Computed values

ordered CdTe$_{0.25}$Se$_{0.75}$ (Pmm2, #25) / HSE06 with spin-orbit coupling where it matters, averaged at 300 K, over all directions / avg. m$_h$* at the HSE06 level 0.47 m_0
PbCaSe$_2$ (I4$_1$/amd, #141) / HSE06 with spin-orbit coupling where it matters, averaged at 300 K / avg. m$_h$* at the HSE06 level 0.22 m_0